Simulation summary

compound & space group & case & functional & remark & result \\
\hline
cubic Y2O3 & - & N–Si complex (N_O–Si_Y) & r2SCAN & - & metastable acceptor ionization energy (0/-1) 4.33 eV; metastable ε(-1/-2) − Ev 3.96 eV \\
trigonal Pt2NiCuAl6 & P3m1 & neutral Al vacancy (V_Al) (next to 3 Cu and 3 Pt), calculated in a cell of 30 atoms & HSE03 & - & density of electronic states g(E) within roughly 0.4 eV on either side of the Fermi level 0.206 states/eV per atom \\
monoclinic In3AsTeSe2 & Cm & - & r²SCAN+rVV10 & - & E_hull 22 meV/atom; E_coh 3.20 eV atom⁻¹; ρ_calc 5.39 g/cm3; ΔHf (incl. SOC) -0.501 eV atom⁻¹ \\
hexagonal HfPdGa & P-62c & - & PBEsol with spin–orbit coupling & - & λep 0.50; proportion of the total e-ph coupling strength λ carried by the three lowest-lying branches 37 %; superconducting transition temperature 0.65 K; anisotropic superconducting transition temperature 0.71 K; McMillan superconducting critical temperature 0.77 K; Allen-Dynes superconducting critical temperature 0.79 K \\
a-HfSiO4 & - & interstitial F (F_i), arithmetic mean over sites & r2SCAN & the same calculation in HSE06 failed its lab check; a learned potential made the glass & acceptor ionization energy (0/-1) 0.25 eV \\
orthorhombic SrRh2Ge & Cmcm & - & r2SCAN & - & principal EFG component Vzz at the Sr site -2.66 ×10²¹ V/m²; electric field gradient asymmetry η at the strontium nucleus 0.07; size of the Sr NMR quadrupolar coupling CQ 19.6 MHz; highest-frequency Sr NQR line 3.27 MHz; principal EFG component Vzz at the Ge site -4.39 ×10²¹ V/m²; electric field gradient asymmetry η at the germanium nucleus 0.47 \\
BL SiH & - & - & r²SCAN+rVV10 & - & work of separation W_sep 0.127 J/m^2; in-plane interlayer spring constant per unit area (k∥) 16.0 GPa/nm; vertical separation Δz from the lower layer's top atom to the upper layer's bottom atom 1.34 Å \\
Pd5PbSb & P4/mmm & - & r2SCAN & - & density of electronic states g(E) within roughly 0.2 eV on either side of the Fermi level 0.415 states/eV per atom \\